[r2SCAN] monoclinic Ba2LiB5O10 (No. 11), at a temperature of 600 K: lattice thermal conductivity κL in the a direction = 2.0 W m-1 K-1, b-direction phonon thermal conductivity kph = 0.93 W m-1 K-1, lattice thermal conductivity κl in the c direction = 1.1 W m-1 K-1
[r²SCAN+rVV10] monoclinic Cs3Sb2 (cesium antimonide) (No. 15): electronic density of states at the Fermi level N(EF) = 0.62 per eV per atom
[r2SCAN] monoclinic Ba-Pt-Ag compound Ba3Pt2Ag4 (No. 12): reflectivity at 450 nm = 41 %, reflectivity at 550 nm = 42 %, reflectivity at 633 nm = 45 %, reflectivity at 650 nm = 46 %
[r2SCAN] orthorhombic Ba-Au-Al compound Ba2Au3Al5 (No. 72): hyperbolic bandwidth = 0.00 eV, average imaginary part of the interband relative permittivity (800–2500 nm) = 35
[DD-r²SCANH] cinnabar-type HgSe (P3221), +3% biaxial strain in the (11-20) plane, other dimensions held: calculated direct gap Eg,dir = 1.923 eV; vs measured: unstrained HgSe (F-43m): band gap 0.0 eV (zero-gap material)
[PBEsol] tetragonal Sr2Pt2GaGe (strontium platinum gallium germanide) (No. 99): ΔHf = -0.71 eV atom⁻¹
[PET-OMAD-S (machine-learned potential)] trigonal AlSc4InN6 (aluminum scandium indium nitride) (No. 156): stiffness matrix element C44 = 121.7 GPa, Voigt-Reuss-Hill Poisson ratio ν_VRH = 0.220, isotropic aggregate VP = 8.548 km s⁻¹, speed of sound (shear waves, polycrystal) = 5.123 km s⁻¹, Debye characteristic temperature from elastic data = 761.2 K
[r2SCAN] KGd2CuS4 (Cmcm): K-site Vzz = 0.64 ×10²¹ V/m², K-site field-gradient asymmetry parameter = 0.74, K NQCC (absolute value) = 0.930 MHz, highest pure quadrupole resonance frequency of potassium = 0.506 MHz, Gd-site Vzz = 2.09 ×10²¹ V/m², Gd-site field-gradient asymmetry parameter = 0.20
[r2SCAN] monoclinic Ba2Cu2NpS5 (barium copper neptunium sulfide) (No. 12): net magnetization = 0.00 μB per atom
[r²SCAN+rVV10] BiAsS3 (Pnma): ΔE_hull = 49 meV per atom, cohesive energy (E_coh) = 3.23 eV atom⁻¹, density = 5.38 g/cc, E_form (SOC) = -0.202 eV atom⁻¹
[HSE06] SnN2 (Pa-3): calculated bandgap energy = 2.35 eV
[HSE06] tetragonal cobalt distannide (No. 140), uniaxial strain ∥ [110]: +1.5%: lowest q = 0 optical phonon frequency ν_opt (minus sign if imaginary) = 99.58 cm⁻¹
[r²SCAN+rVV10] triclinic C15H13FO2 (No. 2): ΔE(VB1–VB2) = 0.07 eV
[r²SCAN+rVV10 with HSE06 band edges] Ru (10-10)/GaP (100) stack (remark: this method failed a lab check: a barrier's change between two metals on one substrate): Schottky barrier height for electrons = 1.53 eV, Schottky barrier height for holes = 0.68 eV
[MACE-MPA-0 (machine-learned potential)] Hf5TiCo4Li6 (Amm2): ΔHf = -0.03 eV atom⁻¹
[r²SCAN shifted to the HSE06 gap] orthorhombic Ce2LiHO3 (No. 71): calculated blueshift of the absorption onset from the bandgap = 0.01 eV, direct absorption edge (α = 10 μm⁻¹) = 1.90 eV, α_dir(589 nm) = 12 per μm, photovoltaic efficiency limit of a 0.5 μm film from direct optical transitions = 25.5 %
[HSE06] Ti(CO3)2 (P21/c), (001) surface, ending in half a plane of O over C, from the bulk band edges: surface electron affinity χ = 5.22 eV
[r²SCAN+rVV10] monoclinic KRbSb2S4 (No. 5): bulk elastic modulus = 19 GPa
[r2SCAN] trigonal praseodymium oxyselenide (No. 164): elastic tensor component C11 = 172 GPa, elastic tensor component C12 = 76.3 GPa, elastic tensor component C13 = 68.2 GPa, elastic tensor component C33 = 174 GPa, elastic tensor component C44 = 64.9 GPa, elastic tensor component C14 = -3.5 GPa
[r²SCAN+rVV10] non-crystalline Ca-Al-Si-O (cation ratio Ca:Al:Si = 40:37:23) (remark: a learned potential made the glass; this method failed its lab check; its conductivities tend to be low): Allen-Feldman thermal conductivity at 300 K = 0.943 W m-1 K-1, thermal diffusivity at 300 K = 0.432 mm²/s
[r²SCAN+rVV10] triclinic KGe2SbBr8 (No. 2): Ge NQCC (absolute value) = 39.2 MHz, highest pure quadrupole resonance frequency of germanium = 6.45 MHz, Sb-site Vzz = -4.84 ×10²¹ V/m², Sb-site field-gradient asymmetry parameter = 0.89, Sb NQCC (absolute value) = 63.5 MHz, highest pure quadrupole resonance frequency of antimony = 17.1 MHz
[PBEsol] Ni3Au2Zn3 (P-4m2): ΔHf = -0.16 eV atom⁻¹
[r2SCAN] monoclinic Rb2KPuF6 (rubidium potassium plutonium fluoride) (No. 12): ΔE_hull = 36 meV per atom, cohesive energy (E_coh) = 4.49 eV atom⁻¹, density = 4.51 g/cc, E_form (SOC) = -3.392 eV atom⁻¹
[r2SCAN] tetragonal Cu2AgSbS4 (No. 121), at a temperature of 300 K: cubic anharmonic force as a percentage of the harmonic force at classical thermal displacements = 26, percentage contribution of four-phonon processes to the scattering of heat-carrying phonons = 30, coherences' conductivity κC as a percentage of total lattice thermal conductivity = 9
[r²SCAN+rVV10] stannite CdAg2GeSe4: effective hole mass parallel to the ab plane = 0.72 mₑ, c-axis hole mass mh,c = 0.68 mₑ
[r²SCAN+rVV10] orthorhombic KCdAs (potassium cadmium arsenide) (No. 62): modulus of rigidity = 25 GPa, elastic modulus = 62 GPa
[rSCAN] monoclinic NaGaAs (sodium gallium arsenide) (No. 12), at p = 3 GPa: calculated bandgap energy = 0.60 eV
[r2SCAN] TaWMn4 (P-3m1): net magnetization = 0.00 μB per atom
[LDA] triclinic Cs2NaLi2Br5 (cesium sodium lithium bromide) (No. 1), ordered P1 structure (remark: doubtful: it includes the strain energy of another functional's geometry): ΔHf = -1.88 eV atom⁻¹
[r²SCAN+rVV10] TlSmSe2 (R-3m): √⟨u_c²⟩ of Tl at 298 K = 0.147 angstrom, root mean square atomic displacement (Tl, ⊥ c, 298 K) = 0.150 angstrom, √⟨u_c²⟩ of Sm at 298 K = 0.108 angstrom, root mean square atomic displacement (Sm, ⊥ c, 298 K) = 0.089 angstrom, √⟨u_c²⟩ of Se at 298 K = 0.102 angstrom, root mean square atomic displacement (Se, ⊥ c, 298 K) = 0.099 angstrom
[r2SCAN] In2AlP3 (I-4m2), at 300 K: lattice thermal conductivity κL in the a direction = 38 W m-1 K-1, b-direction phonon thermal conductivity kph = 38 W m-1 K-1, lattice thermal conductivity κl in the c direction = 26 W m-1 K-1
[r2SCAN] monoclinic NiPtSi2 (nickel platinum silicide) (No. 11): temperature coefficient of resistance (TCR) at 300 K = 0.38 % per K, ρ(77 K) = 3.0 uOhm cm, 8 nm wire resistivity at 300 K along the best of three axes = 32 uOhm cm, current-weighted carrier mean free path ℓ (300 K) = 7.3 nm, Drude relaxation time at 300 K = 10 fs, electronic thermal conductivity LσT at 300 K (Wiedemann–Franz) = 34 W m-1 K-1